With r²SCAN+rVV10, we obtain for the (101̄1) facet of BaAu₂ (No. 191) a WF of 2.9 eV.
Calculations on the (001) surface of VAu5 (Cmmm) (ending in VAu2 over 3 Au) with DFT (r2SCAN) yield a WF of 4.5 eV.
With DFT (r2SCAN), we obtain for the (100) facet of Rh₂MnGa (No. 225) (outermost layer MnGa, subsurface 2 Rh) a WF of 2.9 eV.
With DFT-LDA, we obtain for the (110) facet of TiPt₂Cu (No. 123) (11.4 Å slab) a WF of 5.1 eV.
Calculations on the (001) facet of CaNbO₃ (No. 62) with DFT (PBEsol) yield a WF of 2.7 eV.
With DFT (r2SCAN), we obtain for the (101̄1) facet of ZnTi₃N₂ (No. 194) (outermost layer Zn (out of ZnN), subsurface Ti, Ti, N (out of ZnN), Ti, N, ZnN and Ti) a WF of 3.5 eV.
Calculations on the (100) facet of SrMnGe (No. 129) (7.9 Å slab) with DFT (r2SCAN) (remark: doubtful) yield a WF of 2.9 eV.
Calculations on the (131) surface of Mn2B3 (Cmcm) with DFT (r2SCAN) yield a WF of 4.8 eV.
Calculations on the (123) facet of Ca₃Pd₆Bi₅ (No. 71) with DFT (r2SCAN) yield a WF of 3.9 eV.
With DFT (r2SCAN), we obtain for the (011̄2) facet of Mn₂Fe₂Co (No. 166) a WF of 3.6 eV.
Calculations on a (110) film of PdAl (about 10 Å thick, with Zn for the outermost Al) with DFT (r2SCAN) yield a WF of 4.3 eV.
Calculations on the (100) facet of YRhBi₂ (No. 129) (6.8 Å slab) with DFT (r2SCAN) yield a WF of 4.0 eV.
Calculations on the (101) facet of Mg₆CrVO₈ (No. 123) (outermost layer MgCrO₂, subsurface Mg₂O₂) with DFT (r2SCAN) yield a WF of 3.2 eV.
Calculations on the (101) surface of TaRh (P4/mmm) (4.6 Å film) with MVS yield a WF of 4.6 eV.
With DFT (r2SCAN), we obtain for the (210) facet of WCoP (No. 62) (outermost layer P, subsurface W) a WF of 4.6 eV.
Calculations on the (110) facet of Ti₆Pt₇Al₁₆ (No. 225) (outermost layer TiAl₂ (out of Ti₂Al₂), subsurface 2 Al) with DFT (r2SCAN) yield a WF of 4.5 eV.